arsenolamprite (arsenic), valence-band holes by r²SCAN with spin–orbit coupling (remark: The undoped crystal's own electrons and holes change the coefficient by 10 μV/K or more up to 10¹⁹ per cm³ at 300 K, up to 10¹⁹ at 600 K and up to 10²⁰ at 900 K, and the second set's often at heavier doping and lower temperature too. Those values, of which some even have their sign reversed, hang on the gap, and on giving electrons and holes the same relaxation time. r2SCAN usually makes a gap too narrow. HSE06 gives these bands a gap of 0.28 eV) => highest power factor over relaxation time (with a coefficient of at least 100 microvolt per K, 300 K) 2.5 ×10¹⁰ W/(m K² s), highest power factor over relaxation time (with a coefficient of at least 100 microvolt per K, 600 K) 29 ×10¹⁰ W/(m K² s)
LiUO2(AsO4)·4H2O (P4/n), electrons by r²SCAN with spin–orbit coupling (remark: The electrons are so heavy that they may hop rather than move in bands, which the calculation assumes) => highest power factor over relaxation time (300 K) 0.20 ×10¹⁰ W/(m K² s), highest power factor over relaxation time (600 K) 0.36 ×10¹⁰ W/(m K² s), highest power factor over relaxation time (900 K) 0.42 ×10¹⁰ W/(m K² s)
MgCd7Te8 (F-43m), electrons by r²SCAN with spin–orbit coupling => highest power factor over relaxation time (300 K) 1.3 ×10¹⁰ W/(m K² s), highest power factor over relaxation time (600 K) 3.4 ×10¹⁰ W/(m K² s), highest power factor over relaxation time (900 K) 6.2 ×10¹⁰ W/(m K² s)
Ba2LaNbO6 (C2/m), electrons in the conduction band by HSE06 with spin–orbit coupling => highest power factor over relaxation time (300 K) 17 ×10¹⁰ W/(m K² s), highest power factor over relaxation time (600 K) 50 ×10¹⁰ W/(m K² s), highest power factor over relaxation time (900 K) 80 ×10¹⁰ W/(m K² s)
BaHfN2 (P4/nmm), valence-band holes by HSE06 with spin–orbit coupling => highest power factor over relaxation time (300 K) 22 ×10¹⁰ W/(m K² s), highest power factor over relaxation time (600 K) 58 ×10¹⁰ W/(m K² s), highest power factor over relaxation time (900 K) 94 ×10¹⁰ W/(m K² s)
MgBe2S3 (Cc), holes by r²SCAN with spin–orbit coupling => highest power factor over relaxation time (300 K) 17 ×10¹⁰ W/(m K² s), highest power factor over relaxation time (600 K) 43 ×10¹⁰ W/(m K² s), highest power factor over relaxation time (900 K) 62 ×10¹⁰ W/(m K² s)
In2O(AsO4) (P-1), valence-band holes by HSE06 with spin–orbit coupling => highest power factor over relaxation time (300 K) 12 ×10¹⁰ W/(m K² s), highest power factor over relaxation time (600 K) 21 ×10¹⁰ W/(m K² s), highest power factor over relaxation time (900 K) 25 ×10¹⁰ W/(m K² s)
V2O5 (Fdd2), holes by r²SCAN with spin–orbit coupling (remark: The holes are so heavy that they may hop rather than move in bands, which the calculation assumes) => highest power factor over relaxation time (300 K) 9.2 ×10¹⁰ W/(m K² s), highest power factor over relaxation time (600 K) 10 ×10¹⁰ W/(m K² s), highest power factor over relaxation time (900 K) 10 ×10¹⁰ W/(m K² s)
IGZO (Cmcm), electrons in the conduction band by HSE06 with spin–orbit coupling => highest power factor over relaxation time (300 K) 2.0 ×10¹⁰ W/(m K² s), highest power factor over relaxation time (600 K) 5.7 ×10¹⁰ W/(m K² s), highest power factor over relaxation time (900 K) 10 ×10¹⁰ W/(m K² s)
cubic silver orthomolybdate, electrons in the conduction band by r²SCAN with spin–orbit coupling => highest power factor over relaxation time (with a coefficient of at least 100 microvolt per K, 300 K) 3.6 ×10¹⁰ W/(m K² s)
SrCaB5O9Cl·H2O (P1), electrons by HSE06 with spin–orbit coupling => highest power factor over relaxation time (300 K) 3.0 ×10¹⁰ W/(m K² s), highest power factor over relaxation time (600 K) 8.4 ×10¹⁰ W/(m K² s), highest power factor over relaxation time (900 K) 15 ×10¹⁰ W/(m K² s)
double perovskite Ba2DySbO6, valence-band holes by HSE06 => highest power factor over relaxation time (300 K) 34 ×10¹⁰ W/(m K² s), highest power factor over relaxation time (600 K) 59 ×10¹⁰ W/(m K² s), highest power factor over relaxation time (900 K) 70 ×10¹⁰ W/(m K² s)
skutterudite IrP3 (Im-3), electrons by r²SCAN with spin–orbit coupling (remark: The undoped crystal's own electrons and holes change the coefficient by 10 μV/K or more up to 10¹⁹ per cm³ at 600 K and up to 10²⁰ at 900 K, and the second set's often at heavier doping and lower temperature too. Those values, of which some even have their sign reversed, hang on the gap, and on giving electrons and holes the same relaxation time. r2SCAN usually makes a gap too narrow. HSE06 gives these bands a gap of 0.78 eV) => highest power factor over relaxation time (300 K) 23 ×10¹⁰ W/(m K² s), highest power factor over relaxation time (600 K) 41 ×10¹⁰ W/(m K² s), highest power factor over relaxation time (900 K) 61 ×10¹⁰ W/(m K² s)
MgCdSi2P4 (I-4), electrons in the conduction band by HSE06 with spin–orbit coupling => highest power factor over relaxation time (300 K) 6.9 ×10¹⁰ W/(m K² s), highest power factor over relaxation time (600 K) 23 ×10¹⁰ W/(m K² s), highest power factor over relaxation time (900 K) 44 ×10¹⁰ W/(m K² s)
Be2GeSiP4 (I-4), valence-band holes by r²SCAN with spin–orbit coupling => highest power factor over relaxation time (300 K) 16 ×10¹⁰ W/(m K² s), highest power factor over relaxation time (600 K) 47 ×10¹⁰ W/(m K² s), highest power factor over relaxation time (900 K) 82 ×10¹⁰ W/(m K² s)
La2TeO6 (P212121), holes by r²SCAN with spin–orbit coupling (remark: The holes are so heavy that they may hop rather than move in bands, which the calculation assumes) => highest power factor over relaxation time (300 K) 6.9 ×10¹⁰ W/(m K² s), highest power factor over relaxation time (600 K) 6.5 ×10¹⁰ W/(m K² s), highest power factor over relaxation time (900 K) 6.4 ×10¹⁰ W/(m K² s)
KPb2Br5 (I4/mcm), electrons in the conduction band by HSE06 with spin–orbit coupling => highest power factor over relaxation time (300 K) 6.5 ×10¹⁰ W/(m K² s), highest power factor over relaxation time (600 K) 13 ×10¹⁰ W/(m K² s), highest power factor over relaxation time (900 K) 19 ×10¹⁰ W/(m K² s)
Ti2GeO6 (Ibam), electrons in the conduction band by HSE06 with spin–orbit coupling => highest power factor over relaxation time (300 K) 10 ×10¹⁰ W/(m K² s), highest power factor over relaxation time (600 K) 24 ×10¹⁰ W/(m K² s), highest power factor over relaxation time (900 K) 31 ×10¹⁰ W/(m K² s)
C2H10Li2N2O8S2 (C2/c), electrons by r²SCAN with spin–orbit coupling => highest power factor over relaxation time (300 K) 5.4 ×10¹⁰ W/(m K² s), highest power factor over relaxation time (600 K) 13 ×10¹⁰ W/(m K² s), highest power factor over relaxation time (900 K) 21 ×10¹⁰ W/(m K² s)
molybdenite (moly disulfide) (P6_3/mmc), electrons in the conduction band by r²SCAN with spin–orbit coupling (remark: The undoped crystal's own electrons and holes change the coefficient by 10 μV/K or more up to 10¹⁸ per cm³ at 900 K, and the second set's often at heavier doping and lower temperature too. Those values hang on the gap, and on giving electrons and holes the same relaxation time. r2SCAN usually makes a gap too narrow. HSE06 gives these bands a gap of 1.46 eV) => highest power factor over relaxation time (300 K) 37 ×10¹⁰ W/(m K² s), highest power factor over relaxation time (600 K) 79 ×10¹⁰ W/(m K² s), highest power factor over relaxation time (900 K) 110 ×10¹⁰ W/(m K² s)
LuIrSi (Pnma), holes by HSE06 with spin–orbit coupling => highest power factor over relaxation time (600 K) 0.00079 ×10¹⁰ W/(m K² s), highest power factor over relaxation time (900 K) 0.0094 ×10¹⁰ W/(m K² s)
MgCd2ZnSe4 (I-4), holes by HSE06 with spin–orbit coupling => highest power factor over relaxation time (300 K) 7.4 ×10¹⁰ W/(m K² s), highest power factor over relaxation time (600 K) 25 ×10¹⁰ W/(m K² s), highest power factor over relaxation time (900 K) 47 ×10¹⁰ W/(m K² s)
tin(II) sulfate (Pnma), electrons in the conduction band by r²SCAN with spin–orbit coupling => highest power factor over relaxation time (with a coefficient of at least 100 microvolt per K, 300 K) 8.9 ×10¹⁰ W/(m K² s)
As2Se2S (C2/m), electrons by HSE06 with spin–orbit coupling => highest power factor over relaxation time (with a coefficient of at least 100 microvolt per K, 300 K) 5.4 ×10¹⁰ W/(m K² s)
Be2SeS (I-42d), electrons by HSE06 with spin–orbit coupling => highest power factor over relaxation time (300 K) 8.6 ×10¹⁰ W/(m K² s), highest power factor over relaxation time (600 K) 24 ×10¹⁰ W/(m K² s), highest power factor over relaxation time (900 K) 42 ×10¹⁰ W/(m K² s)
HgCd3Te4 (P-43m), valence-band holes by HSE06 with spin–orbit coupling => highest power factor over relaxation time (300 K) 5.4 ×10¹⁰ W/(m K² s), highest power factor over relaxation time (600 K) 15 ×10¹⁰ W/(m K² s), highest power factor over relaxation time (900 K) 30 ×10¹⁰ W/(m K² s)
AlSnSe (R-3m), holes by r²SCAN with spin–orbit coupling (remark: The undoped crystal's own electrons and holes change the coefficient by 10 μV/K or more up to 10²⁰ per cm³ at 300 K, up to 10²⁰ at 600 K and up to 10²¹ at 900 K, and the second set's often at heavier doping and lower temperature too. Those values, of which some even have their sign reversed, hang on the overlap, and on giving electrons and holes the same relaxation time. r2SCAN can close a real gap. HSE06 gives these bands no gap) => highest power factor over relaxation time (900 K) 1.8 ×10¹⁰ W/(m K² s)
TiPdSi (Pnma), electrons in the conduction band by HSE06 with spin–orbit coupling => highest power factor over relaxation time (300 K) 4.0 ×10¹⁰ W/(m K² s), highest power factor over relaxation time (600 K) 9.2 ×10¹⁰ W/(m K² s), highest power factor over relaxation time (900 K) 9.0 ×10¹⁰ W/(m K² s)
lunar caustic (R3c), electrons in the conduction band by HSE06 with spin–orbit coupling => highest power factor over relaxation time (300 K) 7.3 ×10¹⁰ W/(m K² s), highest power factor over relaxation time (600 K) 20 ×10¹⁰ W/(m K² s), highest power factor over relaxation time (900 K) 34 ×10¹⁰ W/(m K² s)
BaSnS2 (P2_1/c), electrons in the conduction band by r²SCAN with spin–orbit coupling => highest power factor over relaxation time (with a coefficient of at least 100 microvolt per K, 300 K) 10 ×10¹⁰ W/(m K² s)
AgInHfS4 (Imma), electrons by r²SCAN with spin–orbit coupling (remark: The undoped crystal's own electrons and holes change the coefficient by 10 μV/K or more up to 10¹⁸ per cm³ at 900 K, and the second set's often at heavier doping and lower temperature too. Those values hang on the gap, and on giving electrons and holes the same relaxation time. r2SCAN usually makes a gap too narrow. HSE06 gives these bands a gap of 1.55 eV) => highest power factor over relaxation time (with a coefficient of at least 100 microvolt per K, 300 K) 2.4 ×10¹⁰ W/(m K² s), highest power factor over relaxation time (with a coefficient of at least 100 microvolt per K, 600 K) 6.8 ×10¹⁰ W/(m K² s)
Au3SbS3 (R3c), valence-band holes by r²SCAN with spin–orbit coupling => highest power factor over relaxation time (with a coefficient of at least 100 microvolt per K, 300 K) 3.2 ×10¹⁰ W/(m K² s)